First-principles data

1. Zr₂Nb₃CrN₆ (space group P3m1, trigonal), spins ferromagnetic: HSE03 total magnetic moment per atom 0.16 μ_B/atom
2. RaPbTeO6 (space group P312): r²SCAN shortest Te–O bond length 1.94 Å, shortest Pb–O bond length 2.18 Å, shortest Ra–O bond length 2.79 Å
3. Ti₄GaC₂Bi (space group P6̄m2, hexagonal): r²SCAN (remark: metallic, and in good metals electrons carry most of the heat) B/G ratio 1.55, longitudinal elastic wave velocity (v_l) 6.01 km/s, shear sound velocity 3.54 km/s, average speed of sound 3.92 km/s, Debye temperature T_D 476 K, minimum phonon thermal conductivity 1.2 W m-1 K-1
4. NaLuP₂S₆ (space group P1̄, triclinic), at 300 K: r²SCAN intragrain lattice thermal conductivity along a for a grain size of 100 nm 0.59 W m-1 K-1, intragranular κ_lat along the b axis (grain size 100 nm) 0.60 W m-1 K-1, κ_L along c in a single 100 nm grain 0.54 W m-1 K-1
5. ordered Sc₅Sb₁.₅As₁.₅ (space group P6̄2m, hexagonal): LDA DOS within ~0.4 eV of E_F 0.831 states/eV per atom
6. Hf3SiO8 (space group P-43m): r²SCAN (remark: signs depend on the cell's orientation) electronic contribution to the Pockels coefficient r41 0.56 pm/V
7. K11Cd2Sb5 (space group P-1): r²SCAN+rVV10 ΔE_hull 0.0 meV/atom, cohesive energy per atom 2.06 eV per atom, density ρ 3.08 g/cm^3, formation energy E_f calculated with spin–orbit coupling (SOC) -0.570 eV per atom
8. rutile chromium dioxide (space group P4₂/mnm, tetragonal): HSEsol theoretical energy gap 0.00 eV
9. Sr₂TiS₈O₂₈ (space group P2₁/c, monoclinic): r²SCAN E_f -1.78 eV per atom
10. 3R-MoSeS (space group R3m), Mo vacancy, in the growth that favours it most: r²SCAN+rVV10 with HSE06 band edges (remark: further charges may be stable) defect formation energy ΔH_D,q (q = +2, E_F = E_V) 5.00 eV, defect formation energy ΔH_D,q (q = +1, E_F = E_V) 4.56 eV, defect formation energy ΔH_D,q (q = 0, E_F = E_V) 4.23 eV, defect formation energy ΔH_D,q (q = -1, E_F = E_V) 4.58 eV, defect formation energy ΔH_D,q (q = -2, E_F = E_V) 5.34 eV, defect formation energy ΔH_D,q (q = -3, E_F = E_V) 6.49 eV
11. EuCu4Al8 (space group I4/mmm), (110) surface, ending in half a plane of EuCu2 over 2 Al: r²SCAN work function Φ 3.26 eV
12. Na₃UNp₂S₆ (space group C2/m, monoclinic): r²SCAN hole effective mass along the a axis 1.5 m0, hole effective mass along b 29 m0
13. Zr₄GaSi (space group I422, tetragonal): r²SCAN ρ_ph(300 K) in the ab plane 39.52 μΩ-cm, phonon-induced electrical resistivity in the c direction at 300 K 19.81 μΩ-cm, electron-phonon coupling parameter 0.391, electronic MFP λ_e (T = 300 K) 4.626 nm
14. Cu₂GeSe₃ (copper germanium selenide) (space group P31m, trigonal), neutral Ge vacancy defect, 36-atom cell, from the pure elements: HSE06 (remark: doubtful: it includes the strain energy of another functional's geometry) formation enthalpy 0.56 eV
15. ZnBe₂Se₃ (space group Cc, monoclinic), n-type carriers: HSE06+SOC S (600 K, doping 1e+18 cm⁻³) -536 μV K⁻¹, S (600 K, doping 1e+19 cm⁻³) -343 μV K⁻¹, S (600 K, doping 1e+20 cm⁻³) -174 μV K⁻¹, S (600 K, doping 1e+21 cm⁻³) -54 μV K⁻¹
16. CeMoN₃ (space group Pnma, orthorhombic): r²SCAN electronic DOS at the Fermi energy 0.51 per eV per atom
17. Nb₂WS₆ (space group C2/m, monoclinic): r²SCAN+rVV10 optical dielectric constant (real part, 633 nm) 7.9, ε″(633 nm) 15
18. CdSiP2 (space group I-42d): r²SCAN dimensionless Fröhlich coupling strength for electrons 0.243, electron polaron stabilization energy 10 meV, electron effective mass including polaronic renormalisation 0.36 m0, Fröhlich coupling constant α for holes 0.244, stabilisation energy of the hole polaron 10 meV, hole effective mass including the polaron correction 0.34 m0
19. Al₂RhBr₈ (space group C2/m, monoclinic): r²SCAN+rVV10 volume per atom 29.9 Å³ per atom
20. MgSe₂O₅ (magnesium diselenite) (space group Pbcn, orthorhombic), (001) face, Se termination above O, from the bulk band edges: r²SCAN VBM depth below vacuum 5.94 eV
21. BiMgVO₅ (space group P2₁/c, monoclinic), at 300 K: r²SCAN intragrain lattice thermal conductivity along a for a grain size of 100 nm 2.0 W m-1 K-1, intragranular κ_lat along the b axis (grain size 100 nm) 1.9 W m-1 K-1, κ_L along c in a single 100 nm grain 2.2 W m-1 K-1
22. CaTe₂O₅ (space group Pbcn, orthorhombic): r²SCAN Te 5s electron count per atom (filled states) 1.3, centroid of the occupied Te 5s PDOS (E_VBM = 0) -8.09 eV, Te 5p electron count per atom (filled states) 1.9, centroid of the occupied Te 5p PDOS (E_VBM = 0) -4.20 eV, O 2p electron count per atom (filled states) 5.1, centroid of the occupied O 2p PDOS (E_VBM = 0) -2.55 eV
23. Ca₉Sn₃N₂ (space group P3̄m1, trigonal): r²SCAN maximum phonon frequency 430 1/cm, average phonon frequency 182 1/cm, Debye temperature θ_D from the average phonon frequency 349 K, largest phonon DOS gap 73 1/cm, zero-point vibrational energy 33.8 meV/atom, specific isochoric heat capacity c_v at T = 298 K 0.432 J/g·K
24. TaRh3 on O-terminated diamond(001): r²SCAN interfacial energy -0.64 J m-2